Simulation summary

## beta-magnesium diphosphate (space group C2/m), holes
r²SCAN + SOC results
thermopower at 600 K for a doping level of 1e+18 cm⁻³: 739 μV K⁻¹
thermopower at 600 K for a doping level of 1e+19 cm⁻³: 541 μV K⁻¹
thermopower at 600 K for a doping level of 1e+20 cm⁻³: 344 μV K⁻¹
thermopower at 600 K for a doping level of 1e+21 cm⁻³: 162 μV K⁻¹

## yttrium(III) sulfide (space group Pnma), electrons
HSE06 + SOC results
thermopower at 600 K for a doping level of 1e+18 cm⁻³: -484 μV K⁻¹
thermopower at 600 K for a doping level of 1e+19 cm⁻³: -289 μV K⁻¹
thermopower at 600 K for a doping level of 1e+20 cm⁻³: -118 μV K⁻¹

## potassium diselenide (space group P-62m), electrons
HSE06 + SOC results
thermopower at 600 K for a doping level of 1e+18 cm⁻³: -610 μV K⁻¹
thermopower at 600 K for a doping level of 1e+19 cm⁻³: -414 μV K⁻¹
thermopower at 600 K for a doping level of 1e+20 cm⁻³: -232 μV K⁻¹
thermopower at 600 K for a doping level of 1e+21 cm⁻³: -99 μV K⁻¹

## tetraindium triselenide (space group Pnnm), electrons
r²SCAN + SOC results
remark: The undoped crystal's own electrons and holes change the coefficient by 10 μV/K or more up to 10¹⁸ per cm³ at 600 K and up to 10¹⁹ at 900 K, and the second set's often at heavier doping and lower temperature too. Those values hang on the gap, and on giving electrons and holes the same relaxation time. r2SCAN usually makes a gap too narrow. HSE06 gives these bands a gap of 0.59 eV
thermopower at 600 K for a doping level of 1e+18 cm⁻³: -349 μV K⁻¹
thermopower at 600 K for a doping level of 1e+19 cm⁻³: -195 μV K⁻¹
thermopower at 600 K for a doping level of 1e+20 cm⁻³: -95 μV K⁻¹

## Ba2TeSe2 (space group I4/mmm), holes
r²SCAN + SOC results
thermopower at 600 K for a doping level of 1e+18 cm⁻³: 688 μV K⁻¹
thermopower at 600 K for a doping level of 1e+19 cm⁻³: 491 μV K⁻¹
thermopower at 600 K for a doping level of 1e+20 cm⁻³: 299 μV K⁻¹
thermopower at 600 K for a doping level of 1e+21 cm⁻³: 116 μV K⁻¹

## lithium hexafluorobismuthate (space group R-3), electrons
r²SCAN + SOC results
thermopower at 600 K for a doping level of 1e+18 cm⁻³: -621 μV K⁻¹
thermopower at 600 K for a doping level of 1e+19 cm⁻³: -423 μV K⁻¹
thermopower at 600 K for a doping level of 1e+20 cm⁻³: -232 μV K⁻¹
thermopower at 600 K for a doping level of 1e+21 cm⁻³: -82 μV K⁻¹

## AgZn2GaSe4 (space group Pm), electrons
r²SCAN + SOC results
remark: The undoped crystal's own electrons and holes change the coefficient by 10 μV/K or more up to 10¹⁸ per cm³ at 300 K, up to 10¹⁹ at 600 K and up to 10¹⁹ at 900 K, and the second set's often at heavier doping and lower temperature too. Those values hang on the gap, and on giving electrons and holes the same relaxation time. r2SCAN usually makes a gap too narrow. HSE06 gives these bands a gap of 0.53 eV
thermopower at 600 K for a doping level of 1e+18 cm⁻³: -66 μV K⁻¹
thermopower at 600 K for a doping level of 1e+19 cm⁻³: -98 μV K⁻¹
thermopower at 600 K for a doping level of 1e+20 cm⁻³: -55 μV K⁻¹

## AlAgSeS (space group Cc), electrons
r²SCAN + SOC results
thermopower at 600 K for a doping level of 1e+18 cm⁻³: -381 μV K⁻¹
thermopower at 600 K for a doping level of 1e+19 cm⁻³: -194 μV K⁻¹
thermopower at 600 K for a doping level of 1e+20 cm⁻³: -62 μV K⁻¹

## BaMgSiO4 (space group P63), holes
r²SCAN + SOC results
remark: The holes are so heavy that they may hop rather than move in bands, which the calculation assumes
thermopower at 600 K for a doping level of 1e+18 cm⁻³: 844 μV K⁻¹
thermopower at 600 K for a doping level of 1e+19 cm⁻³: 646 μV K⁻¹
thermopower at 600 K for a doping level of 1e+20 cm⁻³: 447 μV K⁻¹
thermopower at 600 K for a doping level of 1e+21 cm⁻³: 251 μV K⁻¹

## keutschite (Cu2AgAsS4), holes
r²SCAN + SOC results
remark: The undoped crystal's own electrons and holes change the coefficient by 10 μV/K or more up to 10¹⁹ per cm³ at 600 K and up to 10²⁰ at 900 K, and the second set's often at heavier doping and lower temperature too. Those values hang on the gap, and on giving electrons and holes the same relaxation time. r2SCAN usually makes a gap too narrow. HSE06 gives these bands a gap of 1.21 eV
thermopower at 600 K for a doping level of 1e+18 cm⁻³: 191 μV K⁻¹
thermopower at 600 K for a doping level of 1e+19 cm⁻³: 455 μV K⁻¹
thermopower at 600 K for a doping level of 1e+20 cm⁻³: 284 μV K⁻¹
thermopower at 600 K for a doping level of 1e+21 cm⁻³: 134 μV K⁻¹

## aluminium arsenate (space group I-4), electrons
HSE06 + SOC results
thermopower at 600 K for a doping level of 1e+18 cm⁻³: -504 μV K⁻¹
thermopower at 600 K for a doping level of 1e+19 cm⁻³: -308 μV K⁻¹
thermopower at 600 K for a doping level of 1e+20 cm⁻³: -132 μV K⁻¹

## monoclinic zinc diarsenide, holes
r²SCAN + SOC results
remark: The undoped crystal's own electrons and holes change the coefficient by 10 μV/K or more up to 10¹⁸ per cm³ at 600 K and up to 10¹⁹ at 900 K, and the second set's often at heavier doping and lower temperature too. Those values hang on the gap, and on giving electrons and holes the same relaxation time. r2SCAN usually makes a gap too narrow. HSE06 gives these bands a gap of 0.91 eV
thermopower at 600 K for a doping level of 1e+18 cm⁻³: 504 μV K⁻¹
thermopower at 600 K for a doping level of 1e+19 cm⁻³: 354 μV K⁻¹
thermopower at 600 K for a doping level of 1e+20 cm⁻³: 169 μV K⁻¹
thermopower at 600 K for a doping level of 1e+21 cm⁻³: 49 μV K⁻¹

## InCo2Nb2Sb (space group I-42d), holes
r²SCAN + SOC results
remark: The undoped crystal's own electrons and holes change the coefficient by 10 μV/K or more up to 10¹⁹ per cm³ at 900 K, and the second set's often at heavier doping and lower temperature too. Those values hang on the gap, and on giving electrons and holes the same relaxation time. HSE06 gives these bands a gap of 0.89 eV
thermopower at 600 K for a doping level of 1e+18 cm⁻³: 561 μV K⁻¹
thermopower at 600 K for a doping level of 1e+19 cm⁻³: 370 μV K⁻¹
thermopower at 600 K for a doping level of 1e+20 cm⁻³: 202 μV K⁻¹
thermopower at 600 K for a doping level of 1e+21 cm⁻³: 105 μV K⁻¹

## LiGe (space group I4_1/a), holes
HSE06 + SOC results
thermopower at 600 K for a doping level of 1e+18 cm⁻³: -6 μV K⁻¹
thermopower at 600 K for a doping level of 1e+19 cm⁻³: -3 μV K⁻¹
thermopower at 600 K for a doping level of 1e+20 cm⁻³: 23 μV K⁻¹
thermopower at 600 K for a doping level of 1e+21 cm⁻³: 48 μV K⁻¹

## molybdenum dinitride (space group P6_3/mmc), holes
HSE06 + SOC results
thermopower at 600 K for a doping level of 1e+18 cm⁻³: 559 μV K⁻¹
thermopower at 600 K for a doping level of 1e+19 cm⁻³: 363 μV K⁻¹
thermopower at 600 K for a doping level of 1e+20 cm⁻³: 188 μV K⁻¹
thermopower at 600 K for a doping level of 1e+21 cm⁻³: 71 μV K⁻¹

## ZnMg2SeS2 (space group Cmc2_1), electrons
HSE06 + SOC results
thermopower at 600 K for a doping level of 1e+18 cm⁻³: -394 μV K⁻¹
thermopower at 600 K for a doping level of 1e+19 cm⁻³: -204 μV K⁻¹
thermopower at 600 K for a doping level of 1e+20 cm⁻³: -66 μV K⁻¹

## ErB2C2 (space group P4/mbm), electrons
r²SCAN + SOC results
remark: The undoped crystal's own electrons and holes change the coefficient by 10 μV/K or more up to 10²⁰ per cm³ at 300 K, up to 10²¹ at 600 K and up to 10²¹ at 900 K, and the second set's often at heavier doping and lower temperature too. Those values hang on the overlap, and on giving electrons and holes the same relaxation time. r2SCAN can close a real gap. In the DFT code and without spin-orbit coupling, HSE06 gives these bands no gap
thermopower at 600 K for a doping level of 1e+18 cm⁻³: -10 μV K⁻¹
thermopower at 600 K for a doping level of 1e+19 cm⁻³: -10 μV K⁻¹
thermopower at 600 K for a doping level of 1e+20 cm⁻³: -10 μV K⁻¹
thermopower at 600 K for a doping level of 1e+21 cm⁻³: -9 μV K⁻¹

## Zn2OSe (space group I-42d), electrons
r²SCAN + SOC results
thermopower at 600 K for a doping level of 1e+18 cm⁻³: -330 μV K⁻¹
thermopower at 600 K for a doping level of 1e+19 cm⁻³: -152 μV K⁻¹
thermopower at 600 K for a doping level of 1e+20 cm⁻³: -47 μV K⁻¹

## GaCuTeS (space group Cc), holes
r²SCAN + SOC results
remark: The undoped crystal's own electrons and holes change the coefficient by 10 μV/K or more up to 10¹⁸ per cm³ at 900 K, and the second set's often at heavier doping and lower temperature too. Those values hang on the gap, and on giving electrons and holes the same relaxation time. r2SCAN usually makes a gap too narrow. HSE06 gives these bands a gap of 1.55 eV
thermopower at 600 K for a doping level of 1e+18 cm⁻³: 575 μV K⁻¹
thermopower at 600 K for a doping level of 1e+19 cm⁻³: 382 μV K⁻¹
thermopower at 600 K for a doping level of 1e+20 cm⁻³: 216 μV K⁻¹
thermopower at 600 K for a doping level of 1e+21 cm⁻³: 113 μV K⁻¹

## Ba2TeSe5 (space group Cm), holes
HSE06 + SOC results
thermopower at 600 K for a doping level of 1e+18 cm⁻³: 604 μV K⁻¹
thermopower at 600 K for a doping level of 1e+19 cm⁻³: 407 μV K⁻¹
thermopower at 600 K for a doping level of 1e+20 cm⁻³: 222 μV K⁻¹
thermopower at 600 K for a doping level of 1e+21 cm⁻³: 79 μV K⁻¹

## Sn2SeS (space group Pmn2_1), electrons
HSE06 + SOC results
thermopower at 600 K for a doping level of 1e+18 cm⁻³: -478 μV K⁻¹
thermopower at 600 K for a doping level of 1e+19 cm⁻³: -285 μV K⁻¹
thermopower at 600 K for a doping level of 1e+20 cm⁻³: -141 μV K⁻¹
thermopower at 600 K for a doping level of 1e+21 cm⁻³: -74 μV K⁻¹

## rubidium hexachloroplatinate(IV) (space group Fm-3m), electrons
HSE06 + SOC results
thermopower at 600 K for a doping level of 1e+18 cm⁻³: -630 μV K⁻¹
thermopower at 600 K for a doping level of 1e+19 cm⁻³: -433 μV K⁻¹
thermopower at 600 K for a doping level of 1e+20 cm⁻³: -240 μV K⁻¹
thermopower at 600 K for a doping level of 1e+21 cm⁻³: -82 μV K⁻¹

## Sc2Se3O10 (space group P2_1/c), holes
r²SCAN + SOC results
remark: The holes are so heavy that they may hop rather than move in bands, which the calculation assumes
thermopower at 600 K for a doping level of 1e+18 cm⁻³: 746 μV K⁻¹
thermopower at 600 K for a doping level of 1e+19 cm⁻³: 548 μV K⁻¹
thermopower at 600 K for a doping level of 1e+20 cm⁻³: 349 μV K⁻¹
thermopower at 600 K for a doping level of 1e+21 cm⁻³: 148 μV K⁻¹

## HgAgPS4 (space group Pc), holes
r²SCAN + SOC results
thermopower at 600 K for a doping level of 1e+18 cm⁻³: 626 μV K⁻¹
thermopower at 600 K for a doping level of 1e+19 cm⁻³: 429 μV K⁻¹
thermopower at 600 K for a doping level of 1e+20 cm⁻³: 242 μV K⁻¹
thermopower at 600 K for a doping level of 1e+21 cm⁻³: 100 μV K⁻¹